At the DFT-r2SCAN level, Y3Pd2Zn (space group P4/mmm, No. 123) shows a permittivity at 633 nm (ε1) of -6.2 and a permittivity at 633 nm (ε2) of 11.

At the PET-OMat-S (machine-learned potential) level, a neutral missing aluminum atom (v_Al) in LaNi2Al3 (space group P6/mmm, No. 191) (pure-element reservoirs, 36-atom supercell) shows a defect formation energy of 2.11 eV.

According to DFT-r2SCAN, CaTi(PO4)2 (space group P-3m1, No. 164) has an elastic constant (C11) of 220 GPa, an elastic constant (C12) of 127 GPa, an elastic constant (C13) of 37.8 GPa, an elastic constant (C33) of 120 GPa, an elastic constant (C44) of 59.2 GPa and an elastic constant (C14) of 17.5 GPa.

According to r2SCAN+rVV10, Fm-3m NdS(100) on top of P-3m1 SrZn2As2(10-11) has a shortest distance across of 2.55 Å and an interface dipole of -0.61 eV.